Task: estimate the r2SCAN meta-GGA result for the (101) surface of YIrAl (Pnma) (ending in YIr over Y).
Answer: work function 3.21 eV

Task: estimate the vdW-DF3-opt1 result for AuTi2V (Ama2).
Answer: volume 15.3 Å³/atom

Task: estimate the r2SCAN+U result for CrFO4P (P-1).
Answer: energy above hull 45 meV/atom and density 3.41 g/cm³

Q: What does r2SCAN meta-GGA give for ScTi2 (P-62m)?
A: The resistivity times mean free path along worst axis is 33.3 ×10⁻¹⁶ Ω m² and the spin polarisation of current is 33 %.